DFT results

F6 Ga1 In1 Na2 (R3, #146) was studied in r2SCAN, where its volume of the unit cell (hexagonal axes) equals 445.2 Å³, its number of atoms in the cell equals 30 and its volume per atom equals 14.84 Å³.
Ag1 Al3 Ru4 Ti2 (P4mm, #99) was studied in PET-OMat-S (machine-learned potential), where its volume of the unit cell (Z = 1) equals 146.1 Å³.
C2 Ta3 (P-3m1, #164) was studied in HSE06, where its volume of the unit cell (5 atoms) equals 63.66 Å³.
Within r2SCAN+rVV10, Bi3 S6 Sb1 (P21/m, #11) is found to have a volume of the unit cell of 498.6 Å³ and a number of formula units Z of 2.
Within PET-OMAD-S (machine-learned potential), α-Ti (P63/mmc) is found to have a volume of the unit cell of 33.43 Å³ and a number of atoms in the cell of 2.
C4 Ge3 Si1 (Pm-3m, #221) was studied in PBE, where its volume of the unit cell equals 79.87 Å³ and its number of formula units Z equals 1.
Within r2SCAN+U, Cl4 Tl1 U1 (C2/c, #15) is found to have a volume of the unit cell (Z = 4) of 742.3 Å³.
Br5 Cs2 In1 (P4/mmm, #123) was studied in PBEsol+D3(BJ), where its volume of the unit cell (8 atoms) equals 296.2 Å³.